Calculated properties

According to PBEsol, with the gap widened to HSE06's, chalcopyrite MgSiAs2 in I-42d has a high-frequency dielectric constant with the band gap corrected to the HSE06 value of 8.8 and a static dielectric constant ε0 with a scissor correction to the HSE06 gap of 11.1.